DFT-r2SCAN predicts that Heusler FeCo2Ge (Fm-3m) (remark: doubtful: the average over energy may be far from the value at the Fermi level itself, and can even change the other way) has a density of electronic states g(E) within roughly 0.4 eV on either side of the Fermi level of 0.242 states/eV per atom and a spin polarization near E_F of 23.80 %.
DFT-PBEsol gives Sn2Ge3 (R3m) a density of electronic states g(E) within roughly 0.4 eV on either side of the Fermi level of 0.091 states/eV per atom and a max. Γ phonon freq. (computed cell) of 255.1 1/cm.
r2SCAN+rVV10 predicts that YTaN2 (P63/mmc) has a density of electronic states g(E) within roughly 0.4 eV on either side of the Fermi level of 0.038 states/eV per atom.
rev-vdW-DF2 predicts that Te3P4 (R-3m) (on the lattice of Te3As4) (remark: doubtful: a control may not isolate what it is meant to, or may not be quite as described) has a density of electronic states g(E) within roughly 0.4 eV on either side of the Fermi level of 0.337 states/eV per atom.
DFT-r2SCAN predicts that FeRuZn6 (Cmcm) (shear strain of +1.5% between the [010] and [001] directions) has a density of electronic states g(E) within roughly 0.4 eV on either side of the Fermi level of 0.276 states/eV per atom, a largest single-site spin moment (m_max) of 2.485 Bohr magnetons, a total energy per atom referenced to zero strain of 0.815 meV/atom and a τ of 1.304 GPa.
r2SCAN+rVV10 gives TaTiNbW4Cr (Cm) a density of electronic states g(E) within roughly 0.4 eV on either side of the Fermi level of 0.836 states/eV per atom.
vdW-DF-cx predicts that V_In^{×} in Rh2PtIn (I4/mmm) (supercell size: 32 atoms) has a density of electronic states g(E) within roughly 0.4 eV on either side of the Fermi level of 1.159 states/eV per atom.
DFT-r2SCAN predicts that ordered Sc4Al0.5In0.5BiN2 (Imm2) ((001) in-plane biaxial strain of +1%) has a density of electronic states g(E) within roughly 0.4 eV on either side of the Fermi level of 0.464 states/eV per atom, a total energy per atom referenced to zero strain of 2.123 meV/atom and an average in-plane stress (tensile positive) of 1.961 GPa.
DFT-HSE06 gives Ba4CuPdO6 (C2/m) a density of electronic states g(E) within roughly 0.4 eV on either side of the Fermi level of 0.120 states/eV per atom.
BEEF-vdW gives BaTa3O8 (P21/m) a density of electronic states g(E) within roughly 0.4 eV on either side of the Fermi level of 0.257 states/eV per atom.
rVV10 predicts that Br_Se (site 1 of 2) in Ta2WSe2Te4 (P3m1) (1/8 substitution) (remark: doubtful: the cells may differ in a second way, such as a distortion that only some of them made, so their differences needn't come from the stated change) has a density of electronic states g(E) within roughly 0.4 eV on either side of the Fermi level of 0.658 states/eV per atom.
DFT-HSE06 gives V_N^{×} in Hf6NO (R-3) (supercell size: 32 atoms) a density of electronic states g(E) within roughly 0.4 eV on either side of the Fermi level of 0.320 states/eV per atom.
DFT-PBEsol predicts that a neutral Al vacancy (5-fold site) in La2Zn5Al3 (P-4m2) (30-atom cell) has a density of electronic states g(E) within roughly 0.4 eV on either side of the Fermi level of 0.538 states/eV per atom.
DFT-HSE06 gives Co_Ni in NiAl7 (Fm-3m) (1/4 substitution) (remark: doubtful) a density of electronic states g(E) within roughly 0.4 eV on either side of the Fermi level of 0.367 states/eV per atom.
DFT-HSE06 gives Co7LiCu4 (Pmm2) a density of electronic states g(E) within roughly 0.4 eV on either side of the Fermi level of 0.304 states/eV per atom, a spin polarization near E_F of -22.67 % and a largest single-site spin moment (m_max) of 2.079 Bohr magnetons.
DFT-HSE06 gives Ca_Pt in PtCoO2 delafossite (14.3% Ca doping) a density of electronic states g(E) within roughly 0.4 eV on either side of the Fermi level of 0.080 states/eV per atom.